Calculated properties

FeNb<sub>2</sub>Se<sub>4</sub> (C2/m) by r2SCAN meta-GGA -> energy above the hull (EAH) 62 meV/atom, crystal binding energy relative to isolated atoms 4.77 eV per atom, density of states at the Fermi level 0.30 per eV per atom, Sommerfeld constant without mass enhancement 4.97 mJ/(mol K²), ρ 6.69 g/cc
MnCu4In (F-43m) by r2SCAN meta-GGA -> energy above the hull (EAH) 0.0 meV/atom, crystal binding energy relative to isolated atoms 3.59 eV per atom, density of states at the Fermi level 0.30 per eV per atom, Sommerfeld constant without mass enhancement 4.26 mJ/(mol K²), ρ 8.53 g/cc